Compound	Symmetry	Method	Net moment [μB per formula unit]
FrCmPo₂	R-3m	r2SCAN+rVV10	0.00